DFT results

Within HSE03, hexagonal TaHfInC (#187) is found to have a density of states within about 0.2 eV of the Fermi energy of 0.278 states/eV per atom.

LiCe2O2S2 (C2/m) was studied in DFT-r2SCAN, where its Ce 5d partial density of states at the Fermi level per eV per Ce atom equals 0.058, its Ce 4f partial density of states at the Fermi level per eV per Ce atom equals 2.83, its O 2p partial density of states at the Fermi level per eV per O atom equals 0.024 and its S 3p partial density of states at the Fermi level per eV per S atom equals 0.027.

rhombohedral Co4NiVS8 (#160) was studied in DFT-HSE06, where its largest local spin magnetic moment μ_spin equals 2.241 μB.

LiHgNpCl6 (P312) was studied in r2SCAN+rVV10 shifted to the HSE06 gap, where its refractive index extrapolated to infinite wavelength equals 2.03, its high-frequency dielectric constant equals 4.11, its real refractive index (589 nm) equals 2.61, its Δn(λ → ∞) equals 0.035, its birefringence at a wavelength of 589 nm equals 0.162 and its optical absorption edge at 1 μm⁻¹ (direct transitions only) equals 1.88 eV.

Within DFT-r2SCAN, rhombohedral SrAl2O(BO3)2 (#167) (calculated at 300 K) is found to have a median group speed of heat-conducting phonon modes of 2.8 km s⁻¹.

triclinic Ba2Cu4Te4O11Cl4 (#2) was studied in r2SCAN+U, where its formation energy from the elements equals -1.50 eV/atom.

orthorhombic Ba2MoO5 (#33) was studied in DFT-r2SCAN, where its average linear CTE at 100 K equals 12.1 ppm/K, its average linear CTE at 200 K equals 14.8 ppm/K, its average linear CTE at room temperature equals 15.6 ppm/K, its average linear CTE at 400 K equals 15.9 ppm/K, its average linear CTE at 500 K equals 16.1 ppm/K and its average linear CTE at 700 K equals 16.3 ppm/K.

monoclinic LaY3Co (#12) was studied in DFT-r2SCAN, where its single-crystal elastic constant C46 equals 0.4 GPa.